DFT results

* a-W<sub>0.58</sub>Al<sub>0.21</sub>Zr<sub>0.21</sub>: DFT-r2SCAN (remark: a learned potential made the glass; not converged) absolute Seebeck coefficient at room temperature 2.1 μV/K
* a-Zr<sub>0.67</sub>Cu<sub>0.33</sub>: DFT-r2SCAN (remark: a learned potential made the glass; not converged) absolute Seebeck coefficient at room temperature 1.2 μV/K